First-principles data

[r²SCAN] iron phosphorus trisulfide in No. 2: MFA critical temperature T_c = 941 K, Weiss temperature = 670 K, magnon bandwidth = 232 meV, maximum magnon velocity v_max = 14 km/s [measured: FePS3 (C2/m): Curie-Weiss temperature = 104 K]
[r²SCAN] In4CrCl7 in No. 12: MFA critical temperature T_c = 394 K, Weiss temperature = 394 K, magnon bandwidth = 126 meV, exchange stiffness constant = 0.41 pJ/m